[r²SCAN] Mg5B3O9F (Cm): mean distance between the magnesium site and the 6 closest atoms = 2.129 Å
[r²SCAN] Ni2Al9 (P21/c): real part of the relative permittivity at 633 nm = -11, imaginary part of the relative permittivity at 633 nm = 41
[HSE] MnO6WZn2 (#146): magnitude of the largest Mn magnetic moment within atomic spheres = 4.18 Bohr magnetons
[r2SCAN+U shifted to the HSE06 gap] F7NaNi2Rb2 (#139): photon energy hν at the 1 per micron onset of direct absorption = 6.48 eV, calculated absorption threshold measured from the band-gap energy = 0.19 eV, photon energy hν at the 10 per micron onset of direct absorption = 6.68 eV, direct-transition absorption coefficient α(589 nm) = 0.00 per μm, photovoltaic efficiency limit of a 0.5 μm film from direct optical transitions = 0.0 %
[r²SCAN] CrSi3V12 (#47): resistivity–mean free path product along the worst axis = 18.9 ×10⁻¹⁶ Ω m², current spin polarisation P = -24 %
[derived from diffusion Monte Carlo on cohesion (with LDA's fixed nodes) and from the RPA on formation and cohesion (on r2SCAN's orbitals)] Mg2Sb2Sr (#164): RPA underestimate of E_coh = 0.03 eV atom⁻¹
[r²SCAN] Sc5ZrIr6 (Immm): interband ε_2 at 0.5 eV = 65, interband ε_2 at 0.75 eV = 36, interband ε_2 at 1 eV = 30, interband ε_2 at 1.25 eV = 31, interband ε_2 at 1.5 eV = 24, interband ε_2 at 2 eV = 12
[HSE06+SOC] Se2Sr (#140), p-type carriers: peak τ-scaled power factor σS²/τ at 300 K = 4.1 ×10¹⁰ W/(m K² s), peak τ-scaled power factor σS²/τ at 600 K = 12 ×10¹⁰ W/(m K² s), peak τ-scaled power factor σS²/τ at 900 K = 23 ×10¹⁰ W/(m K² s)
[HSE] B5N3PAs (Imm2), at 8 GPa: calculated direct band gap = 1.224 eV
[GGA-PBEsol] BeCd4S5 (#119): calculated direct band gap = 1.298 eV
[r2SCAN+U] BiCrTiO6 (P42nm), at 300 K: lattice thermal conductivity κ_L of an individual 100 nm crystallite along the a axis = 5.8 W m-1 K-1, b-axis lattice thermal conductivity of a single 100 nm grain = 5.8 W m-1 K-1, c-axis lattice thermal conductivity of a single 100 nm grain = 5.6 W m-1 K-1
[r2SCAN+rVV10] InNSr2 (#11): N(E_F) = 0.26 per eV per atom
[r²SCAN] CuMn2S4 (#227): EFG asymmetry parameter η at the S site = 0.00, abs(C_Q) for S = 1.28 MHz, highest S NQR frequency = 0.639 MHz
[r²SCAN] BaNb2Ni (#38): D_calc = 5.27 g/cm3, energy above the convex hull of competing phases = 38 meV atom⁻¹, E_coh = 4.98 eV atom⁻¹, total density of states (TDOS) at E_F = 0.93 per eV per atom
[r²SCAN] MnNSbTh (#129), temperature: 300: 4-phonon to total scattering rate ratio for heat-carrying modes (phonon BTE, r2SCAN, 300 K) = 8.0 %, Λ_50 at 300 K (phonon BTE, r2SCAN) = 31.6 nm
[r2SCAN+rVV10 shifted to the HSE06 gap] RbHg2AlSe4 (I222): calculated absorption threshold measured from the band-gap energy = 0.60 eV, photon energy hν at the 10 per micron onset of direct absorption = 3.28 eV, direct-transition absorption coefficient α(589 nm) = 0.00 per μm, photovoltaic efficiency limit of a 0.5 μm film from direct optical transitions = 10.0 %
[r2SCAN+rVV10] Cd2ZnTe2Se (Cmc21): magnetic moment = 0.00 μ_B/atom
[r²SCAN] CCdHfNb (#10): D_calc = 9.927 g/cm3, average distance from each atom to its closest neighbor = 2.421 Å, a = 5.560 Å, b-axis length = 3.224 Å, lattice constant c = 7.623 Å, lattice angle β of the conventional cell = 104.3 degrees
[GGA-PBEsol] RuTi2 (100) surface (#139), slab thickness = 6.1 Å: surface energy per unit area = 2.79 J/m^2
[r2SCAN+rVV10] AuI2Na (#166): average electron effective mass = 0.37 m₀
[r2SCAN+rVV10 with HSE06 band edges] tetragonal ZnGeAs2(110) deposited on cubic AlP(110) (remark: not checked against measurements): valence band lineup (ZnGeAs2 measured from AlP) = 1.25 eV, conduction band lineup (ZnGeAs2 measured from AlP) = 0.01 eV
[r2SCAN+rVV10] ClLaTe (#129), temp. 600 K: lattice thermal conductivity κ_L in the a direction = 2.2 W m-1 K-1, lattice thermal conductivity κ_l in the b direction = 2.2 W m-1 K-1, lattice thermal conductivity κ_l in the c direction = 1.7 W m-1 K-1
[r²SCAN] Al3Mn2Th (20-21) surface (#191): E_vac − E_F = 3.79 eV
[r2SCAN shifted to the HSE06 gap] MgZn2WN4 (I-42m): refractive index n (λ → ∞) = 2.39, ion-clamped dielectric constant = 5.70, refractive index n (λ = 589 nm) = 2.48, birefringence in the long-wavelength limit = 0.093, Δn at 589 nm = 0.112, constringence = 20
[r2SCAN+D4] LiB26N26 (P-1): K_0 = 143 GPa
[HSE] LiGaSi2O6 (C2/c), Sn on Ga's site (remark: The perfect crystal gains by a distortion that a defect or a carrier set off in another calculation, so it is probably unstable at 0 K, and these numbers are for the undistorted form): trap level E_t − E_v (+/−) = 5.02 eV, trap depth E_c − E_t (+/−) = 1.50 eV
[r²SCAN] Gd2Ge2O7 (Fd-3m): energy above the convex hull = 10 meV atom⁻¹, E_coh = 6.02 eV atom⁻¹, D_calc = 7.58 g/cm3 [expt.: Gd2Ge2O7 (phase not stated): density 6.7 g/cm³]
[r2SCAN+rVV10] cesium tetrachlorozincate (Cs2ZnCl4) (#62): bandgap pressure coefficient α_P = 72.9 meV/GPa, calculated band gap volume deformation potential = -1.20 eV, calculated volume deformation potential of the minimum direct band gap = -1.20 eV, bulk modulus = 16.4 GPa
[optB86b-vdW] AsP (P21/m), sheet, 2 layers: surface ionization potential (IP) = 5.48 eV
[r²SCAN] PtSnZr6 (#200): elastic shear modulus = 48.9 GPa, Young modulus = 129 GPa, Poisson ratio (ν) = 0.32, D_calc = 8.47 g/cm3, bulk modulus = 118 GPa, universal anisotropy factor A_U = 0.61
[r²SCAN] CoMnTiV (#99): interband ε_2 at 3 eV = 31, interband ε_2 at 5 eV = 9.9
[r2SCAN+U] GdMoO4 (#141): energy above the convex hull = 116 meV atom⁻¹, D_calc = 5.95 g/cm3